DFT results

r²SCAN gives Li1 Se4 V2 in C2/m a volume of the unit cell of 279.0 Å³ and a number of atoms in the cell of 14. PBEsol predicts that Ag1 Hf1 Nb1 in P4/nmm has a volume of the unit cell of 110.1 Å³ and a number of formula units Z of 2. MACE-MPA-0 (machine-learned potential) gives In2Ge2ScGaTe6 in C2 a volume of the unit cell of 708.0 Å³ and a number of atoms in the cell of 24. optB86b-vdW predicts that Cl4 K3 Tl1 in Pm-3m has a volume of the unit cell of 248.9 Å³ and a number of atoms in the cell of 8. PBEsol gives Fe3 Mn1 Pt12 in Im-3m (remark: not the ground state) a volume of the unit cell (32 atoms) of 461.3 Å³. r²SCAN predicts that Fe1 Ge1 Mg1 in P-62m (remark: doubtful) has a volume of the unit cell of 143.6 Å³ and a number of formula units Z of 3. r²SCAN predicts that layered perovskite Rb2MgF4 has a volume of the unit cell (Z = 2) of 226.5 Å³. r2SCAN+U+rVV10 gives Bi1 Te3 Tm1 in R3m a volume of the unit cell (hexagonal axes, Z = 3) of 507.8 Å³. PBEsol gives Ge1 Li2 Te3 in Imm2 a volume of the unit cell of 353.5 Å³ and a number of formula units Z of 2. r²SCAN predicts that Ca1 Ge1 N2 in Pna2_1 has a volume of the unit cell (Z = 4) of 216.8 Å³. PET-OMat-S (machine-learned potential) predicts that HfTiTe2 in P-62m has a volume of the unit cell of 271.7 Å³ and a number of formula units Z of 3. WC gives HfZn in P4/mmm a volume of the unit cell (Z = 1) of 34.47 Å³. PBEsol gives Pb3 S2 Se1 in P-3m1 a volume of the unit cell (6 atoms) of 159.5 Å³. PET-OMat-S (machine-learned potential) gives NbMoCo2 in Cmmm a volume of the unit cell (8 atoms) of 108.3 Å³. PET-OMAD-S (machine-learned potential) gives Nb2 O5 in Pmmn a volume of the unit cell of 195.1 Å³ and a number of formula units Z of 2. vdW-DF3-opt1 gives Heusler TaNi2Al a volume of the unit cell (16 atoms) of 209.0 Å³ and a volume per atom of 13.06 Å³. PBE gives zinc-blende InN a volume of the unit cell of 129.0 Å³ and a number of formula units Z of 4. SevenNet-0+D3(BJ) (machine-learned potential) gives C26H16S2 in P2/c (remark: doubtful: it relaxed to a cell whose proportions differ from the given one's by over 8%) a volume of the unit cell (Z = 2) of 906.1 Å³ and a volume per atom of 10.30 Å³. PBE+D3 gives Sb2S3 in R-3m a volume of the unit cell (hexagonal axes) of 366.1 Å³, a number of formula units Z of 3 and a volume per atom of 24.40 Å³. GFN1-xTB (tight binding) predicts that Ag2 Cd1 I4 in P-42m has a volume of the unit cell of 268.5 Å³, a number of atoms in the cell of 7 and a volume per atom of 38.36 Å³. r²SCAN predicts that Ga2 O4 Sr1 in P6_322 has a volume of the unit cell (14 atoms) of 209.9 Å³. HSE06 predicts that BaCa4Cd in P4/mmm has a volume of the unit cell (Z = 1) of 252.0 Å³ and a volume per atom of 42.00 Å³. rev-vdW-DF2 predicts that In3BN2P2 in P-4m2 has a volume of the unit cell of 137.5 Å³, a number of formula units Z of 1 and a volume per atom of 17.19 Å³. r²SCAN gives Mg1 O6 V2 Zn1 in Amm2 a volume of the unit cell of 278.6 Å³, a number of formula units Z of 2 and a volume per atom of 13.93 Å³. AM05 predicts that 3C-GaP has a volume of the unit cell of 163.8 Å³, a number of formula units Z of 4 and a volume per atom of 20.47 Å³. r2SCAN+D3(BJ) predicts that S8 Sn3 Ta1 in P-3m1 has a volume of the unit cell (12 atoms) of 264.5 Å³. r2SCANh gives As1 Bi1 Co1 O5 in P-1 a volume of the unit cell (Z = 2) of 212.0 Å³. r²SCAN predicts that BaSr8Ca4 in I4/m has a volume of the unit cell (Z = 2) of 1377 Å³ and a volume per atom of 52.95 Å³. PET-OMat-S (machine-learned potential) predicts that Co2 Cr1 Ge1 in Cmmm has a volume of the unit cell of 94.76 Å³, a number of atoms in the cell of 8 and a volume per atom of 11.84 Å³. PBE0 gives C40 NbSi2 in P6_222 a volume of the unit cell of 129.5 Å³ and a number of atoms in the cell of 9. PBEsol predicts that N1 Y3 Zn1 in Pm-3m has a volume of the unit cell of 104.8 Å³, a number of atoms in the cell of 5 and a volume per atom of 20.95 Å³. HSE06+D3(BJ) predicts that C4 Cl4 S3 in P-1 has a volume of the unit cell of 458.4 Å³, a number of formula units Z of 2 and a volume per atom of 20.83 Å³.